First-principles data

r²SCAN+rVV10 gives La₅PTe₅ in C2/m a nearest neighbours (La–P) of 3.00 Å and a nearest neighbours (La–Te) of 3.14 Å.